Computed values

HSE gives Cs2CdSe2 (Ibam) a cell volume of 786.3 Å³ and a number of atoms in the cell of 20.
GGA-PBE predicts that tetragonal PtIr (P4/mmm, No. 123) has a unit cell volume (Z = 1) of 29.94 Å³.
GGA-PBE gives inverse perovskite Ba3PbO (Pm-3m) a conventional cell volume (Z = 1) of 171.2 Å³ and a volume per atom of 34.24 Å³.
GGA-PBEsol predicts that VAg5Zn4 (P4/mmm) has a cell volume of 151.2 Å³, a number of atoms in the cell of 10 and a volume per atom of 15.12 Å³.
GGA-PBE predicts that orthorhombic Mn3La2TbGe7 (Amm2, No. 38) has a unit cell volume of 520.5 Å³ and a number of atoms in the cell of 26.
r2SCAN+rVV10 predicts that Sr3Fe2O4Cl2 (I4/mmm) has a unit-cell volume (Z = 2) of 347.9 Å³.
MACE-MPA-0 (machine-learned potential) predicts that WIr3O8 (Cmmm) has a cell volume (Z = 2) of 273.5 Å³ and a volume per atom of 11.40 Å³.
r²SCAN predicts that tetragonal In2AgAu6 (P4_2/mnm, No. 136) has a cell volume (Z = 2) of 328.1 Å³.
HSE predicts that orthorhombic Cu3Ru3W2 (Amm2, No. 38) has a unit-cell volume of 212.8 Å³ and a number of formula units Z of 2.
PET-MAD-S 1.6 (machine-learned potential) gives MgSnO2 (P4/nmm) a volume of the conventional unit cell (Z = 2) of 119.1 Å³.
r2SCANh predicts that fluorite CaF2 has a cell volume V (Z = 4) of 160.3 Å³.
SevenNet-l3i5+D3(BJ) (machine-learned potential) predicts that trigonal SnHf2S4Se2 (P3m1, No. 156) has a unit cell volume (Z = 1) of 206.5 Å³.
r²SCAN predicts that orthorhombic AuPd5V2 (Pbam, No. 55) has a unit-cell volume of 240.6 Å³ and a number of formula units Z of 2.
GGA-PBEsol predicts that La4Ti3O12 (R-3) has a unit-cell volume (hexagonal axes, Z = 3) of 687.4 Å³.
r²SCAN predicts that rhombohedral Sn4AuSb (R-3m, No. 166) has a cell volume V (hexagonal axes, 18 atoms) of 506.9 Å³.
rev-vdW-DF2 gives beta-Na2S2 a unit cell volume (Z = 2) of 175.6 Å³ and a volume per atom of 21.95 Å³.
r²SCAN predicts that monoclinic Ga3Co2Mg2 (C2/m, No. 12) has a volume of the conventional unit cell (14 atoms) of 211.9 Å³.
r2SCAN+rVV10 gives tetragonal ZnBaBr4 (I-42m, No. 121) a unit cell volume (Z = 2) of 404.6 Å³.
GGA-PBE predicts that orthorhombic AlK3Sb2 (Ibam, No. 72) has a conventional cell volume (24 atoms) of 931.0 Å³.
r2SCAN+rVV10 predicts that orthorhombic Sc3Te (Cmcm, No. 63) has a conventional cell volume of 376.6 Å³, a number of formula units Z of 4 and a volume per atom of 23.54 Å³.
PET-MAD-S 1.6 (machine-learned potential) gives orthorhombic SnHfO4 (Cmmm, No. 65) a unit cell volume of 147.9 Å³ and a number of formula units Z of 2.
vdW-DF3-opt2 predicts that orthorhombic In4Se3 (Pnnm, No. 58) has a volume of the unit cell of 783.2 Å³, a number of atoms in the cell of 28 and a volume per atom of 27.97 Å³.
r2SCAN+D3(BJ) gives rhombohedral SrBaRbO6I (R3, No. 146) (remark: doubtful) a conventional cell volume (hexagonal axes, 30 atoms) of 542.5 Å³.
r²SCAN gives Pt2CuSi6 (I4/mmm) a volume of the unit cell (Z = 2) of 278.8 Å³.
GFN1-xTB (tight binding) gives In2PAs (Pm) a unit cell volume of 327.0 Å³ and a number of atoms in the cell of 12.
r²SCAN predicts that IrAg2CuAl4 (P3m1) has a cell volume (Z = 1) of 125.6 Å³ and a volume per atom of 15.70 Å³.
r2SCAN+rVV10 predicts that monoclinic Ta2KTe4 (C2/m, No. 12) has a cell volume V of 412.7 Å³, a number of formula units Z of 2 and a volume per atom of 29.48 Å³.
SCAN+rVV10 gives cubic TiZr3O (Pm-3m, No. 221) a volume of the unit cell (5 atoms) of 89.05 Å³.
r²SCAN predicts that rhombohedral Sr4Te3 (R-3m, No. 166) has a unit cell volume (hexagonal axes) of 870.9 Å³ and a number of atoms in the cell of 21.
r²SCAN gives trigonal Sn2CaS3 (P-3m1, No. 164) a unit cell volume (6 atoms) of 146.8 Å³ and a volume per atom of 24.47 Å³.
r²SCAN gives trigonal BiPbTlF6 (P3, No. 143) a cell volume (9 atoms) of 145.2 Å³.
r2SCAN+rVV10 gives monoclinic DyPm2Li3Te6 (C2/m, No. 12) a conventional cell volume (24 atoms) of 701.5 Å³.